DFT results

Q: What does HSE give for tetragonal BaPd₂SnS₄ (#121)?
A: The theoretical band gap Eg is 0.00 eV.

Q: What does Meep, on r2SCAN+rVV10 with the gap of HSE06 give for tetragonal In₄GaN₅ (#136)?
A: The extinction ratio of the wire grid at 193 nm is 55.8 dB and the transmittance of the wire-grid polariser at a wavelength of 193 nm is 28 %.

Q: What does r²SCAN give for triclinic PdV₃S₆ (#2) (remark: metallic, and in good metals electrons carry most of the heat)?
A: The ratio of bulk to shear moduli (K/G) is 1.91, the longitudinal sound velocity vL is 5.07 km s⁻¹, the shear wave velocity is 2.81 km s⁻¹, the mean sound velocity vm is 3.13 km s⁻¹, the Debye temperature is 361 K and the amorphous limit of the lattice thermal conductivity is 0.89 W/(m K).

Task: estimate the r²SCAN result for tetragonal TiMn₂Fe₅ (#139) ((001) biaxial strain, ε = +3%) (remark: doubtful).
Answer: out-of-plane strain normal to (001) -3.774 %